Simulation summary

ordered Sr0.25Ca0.75 [Imm2]
functional: DFT (r2SCAN)
atomization energy per atom: 2.00 eV per atom
density: 1.85 g/cc

Te4V5 [C2/m]
functional: DFT (r2SCAN)
atomization energy per atom: 4.14 eV per atom
density: 6.29 g/cc
E_form (SOC): -0.529 eV per atom

CsRb2TaPo4 [I-42m]
functional: r2SCAN+rVV10
atomization energy per atom: 3.27 eV per atom
density: 6.02 g/cc
E_form (SOC): -0.634 eV per atom

ordered Ba0.375Sr0.625 [Cmmm]
functional: DFT (r2SCAN)
atomization energy per atom: 1.88 eV per atom
density: 2.97 g/cc